[PBEsol] PtZn2Cu4 (I4/mmm): intrinsic resistivity at 300 K = 5.5 μΩ·cm
[vdW-DF-cx] tetragonal CeC2 (I4/mmm): magnetization M = 0.00 μB per atom
[r2SCAN] ZnF2·H2O (Cmcm), (131) face: E_surf = 0.38 J/m2
[r2SCAN] Na6CdCl8 (Fm-3m): electron polaron coupling constant α = 3.20, e⁻ polaron binding energy = 105 meV, electron polaron effective mass = 1.0 mₑ, average LO phonon energy = 31 meV
[r²SCAN+rVV10] indium(III) arsenide (P42/mnm): theoretical bandgap = 0.25 eV; vs observed: InAs (zincblende, F-43m): band gap 0.35 eV (300 K)
[r2SCAN] VZr4Se8 (C2/m): zirconium 4d density of states at the Fermi energy per eV per zirconium atom = 0.86, vanadium 3d density of states at the Fermi energy per eV per vanadium atom = 0.45, selenium 4p density of states at the Fermi energy per eV per selenium atom = 0.093
[r2SCAN] Ni3Ca2Ge2 (Pmma): calcium 3d density of states at the Fermi energy per eV per calcium atom = 0.26, nickel 3d density of states at the Fermi energy per eV per nickel atom = 0.68, germanium 4s density of states at the Fermi energy per eV per germanium atom = 0.017, germanium 4p density of states at the Fermi energy per eV per germanium atom = 0.45
[r²SCAN+rVV10 with HSE06 band edges] BaF2(111)/GeSe(001) junction: barrier height for holes going from the film to the substrate = -4.24 eV, barrier height for electrons going from the substrate to the film = 3.27 eV